Computed values

Mg<sub>4</sub>V<sub>2</sub>O<sub>9</sub> (space group P-3c1) by r2SCAN+U => cell volume V (Z = 2) 297.3 Å³, volume per atom 9.910 Å³
LuCoGe<sub>3</sub> (space group I4mm) by SevenNet-l3i5 (machine-learned potential) => unit cell volume (Z = 2) 177.2 Å³, volume per atom 17.72 Å³
Mn<sub>2</sub>RhTe<sub>2</sub> (space group P-4m2) by r2SCAN meta-GGA => unit cell volume 108.9 Å³, number of atoms in the cell 5
CaAgSn (space group Pnma) by r2SCAN meta-GGA => conventional cell volume (Z = 4) 295.3 Å³
CuAgHgSiTe<sub>4</sub> (space group I-4) by PET-OMAD-S (machine-learned potential) => volume of the conventional unit cell 465.3 Å³, number of formula units Z 2
Ti<sub>3</sub>Os (space group Immm) by HSE06 hybrid DFT => unit cell volume (8 atoms) 125.7 Å³
Ga4PAs2Sb (space group Pm) by DFT (PBEsol) => unit-cell volume 191.7 Å³, number of atoms in the cell 8
CaF2-type PtGa<sub>2</sub> by DFT-LDA => unit cell volume (12 atoms) 204.8 Å³, volume per atom 17.07 Å³
holmium orthoferrite (HoFeO<sub>3</sub>) by r2SCAN+U => unit cell volume 223.0 Å³, number of atoms in the cell 20, volume per atom 11.15 Å³
Mg<sub>2</sub>WCo<sub>5</sub>B<sub>2</sub> (space group P4/mbm) by r2SCAN meta-GGA => unit-cell volume (Z = 2) 220.8 Å³
NiPd<sub>3</sub> (space group Pm-3m) by r2SCAN meta-GGA => unit cell volume 56.00 Å³, number of formula units Z 1, volume per atom 14.00 Å³
LiTlCuF<sub>6</sub> (space group P-31c) by r2SCAN meta-GGA => volume of the unit cell (18 atoms) 216.9 Å³